Calculated properties

Within r2SCAN+rVV10, tetragonal Bi<sub>2</sub>Ca<sub>4</sub>Te (space group I-42d, No. 122) is found to have a computed band gap of 1.4 eV.

the orthorhombic CsCNSe (010) surface (space group Pnma, No. 62) (15.9 Å film) was studied in HSE, where its computed band gap equals 4.7 eV.